## monoclinic Rb$_2$GaTaSe$_3$S$_2$ [C2, monoclinic]
r2SCAN+rVV10 results
total spin moment: 0.00 μB per formula unit

## orthorhombic TiSn$_3$O$_5$ [Pmc2$_1$, orthorhombic]
r2SCAN results
net magnetisation: 0.00 μB per formula unit

## tetragonal La$_3$ScZn$_4$ [P4/mmm, tetragonal]
r2SCAN results
magnetic moment per formula unit: 0.69 μB

## tetragonal Sc$_5$Te$_4$ [I4/m, tetragonal]
r2SCAN+rVV10 results
remark: the magnetic order is undecided
total magnetic moment per formula unit: 4.27 μB